First-principles data

Cd2Cr3O8 (space group P-1) was studied in r²SCAN, where its net magnetic moment equals 0.00 μB/formula unit.